DFT results

When YRu2GeSi(100) (#107) (film 8.3 angstroms in thickness) is calculated with r2SCAN+rVV10 (remark: doubtful: it includes the strain energy of another functional's geometry), the γ_surf is 2.5 J/m^2.